DFT results

Mg3ZnV8O16 [C2] (at 300 K) was studied in r²SCAN+U, where its percentage ratio of third-order to harmonic forces under classical thermal sampling equals 16, its four-phonon percentage of the total scattering rate of heat-carrying phonons equals 3 and its percent of lattice heat conduction due to interband phonon tunneling equals 2.
Within r2SCAN, the rhodium uranium oxide Rh2UO6 [P42/mnm, No. 136] (T = 600 K) is found to have a percentage ratio of third-order to harmonic forces under classical thermal sampling of 19, a four-phonon percentage of the total scattering rate of heat-carrying phonons of 7 and a percent of lattice heat conduction due to interband phonon tunneling of 5.
Within r²SCAN+rVV10, BSe [R-3m, No. 166] (T = 300 K) is found to have a percentage ratio of third-order to harmonic forces under classical thermal sampling of 12, a four-phonon percentage of the total scattering rate of heat-carrying phonons of 3 and a percent of lattice heat conduction due to interband phonon tunneling of 0.00.
Within r2SCAN, Li2ZnGeO4 [Pc, No. 7] (T = 300 K) is found to have a percentage ratio of third-order to harmonic forces under classical thermal sampling of 18, a four-phonon percentage of the total scattering rate of heat-carrying phonons of 4 and a percent of lattice heat conduction due to interband phonon tunneling of 2.